Crystal & Space group & Method & Remark & Result \\
\hline
NaLiTaNbO6 & R3 & DFT-LDA & - & volume of the unit cell (hexagonal axes) 328.2 Å³; number of atoms in the cell 30 \\
thionyl dichloride & P2_1/m & optB88-vdW & doubtful: it relaxed to a cell whose proportions differ from the given one's by over 8% & cell volume V 166.5 Å³; number of atoms in the cell 8 \\
Na3Ag2 & P4/mmm & PET-OMat-S (machine-learned potential) & - & conventional cell volume 257.5 Å³; number of atoms in the cell 10; volume per atom 25.75 Å³ \\
Na2FeO5P & Pbcn & r2SCAN meta-GGA & - & conventional cell volume (Z = 8) 848.9 Å³ \\
MgRhNi2C & P4/mmm & PET-OMat-S (machine-learned potential) & - & conventional cell volume (5 atoms) 59.24 Å³ \\
Cd3Mg2TeS4 & I-4m2 & r2SCAN meta-GGA & - & unit-cell volume 519.2 Å³; number of formula units Z 2 \\
In2PAs & R3m & SevenNet-0+D3(BJ) (machine-learned potential) & - & cell volume V (hexagonal axes) 321.7 Å³; number of formula units Z 3 \\
SnCoAl2 & P6_3/mmc & DFT (PBEsol) & - & conventional cell volume 126.4 Å³; number of formula units Z 2; volume per atom 15.79 Å³ \\
CaBa2F6 & Immm & DFT (PBEsol) & - & cell volume V 309.1 Å³; number of atoms in the cell 18 \\
BaSiCl6 & Fm-3m & DFT-LDA & - & unit cell volume 1090 Å³; number of atoms in the cell 32 \\
KCsSe & P4/nmm & DFT (PBEsol) & - & unit cell volume (Z = 2) 228.5 Å³ \\
MgCsP & P4/nmm & r2SCAN+rVV10 & - & unit-cell volume 170.4 Å³; number of atoms in the cell 6 \\